Simulation summary

Calculations on Au2 Mg1 S1 Se3 Sn1 (#8) with hybrid DFT (HSE06) yield an average volume per atom of 26.1 Å³ per atom.
Calculations on PbGe8C (R3m) with HISS yield an average volume per atom of 21.7 Å³ per atom.